Computed values

With PET-OMAD-S (machine-learned potential), we obtain for rhombohedral ordered Ga0.5Al0.5P in #160 a mean lattice thermal conductivity at 300 K of 44.51 W/(m K), a lattice thermal conductivity across the c axis at 300 K of 47.37 W/(m K), a lattice thermal conductivity along the c axis at 300 K of 38.80 W/(m K) and a mean lattice thermal conductivity at 300 K with a single isotope of each element of 45.54 W/(m K).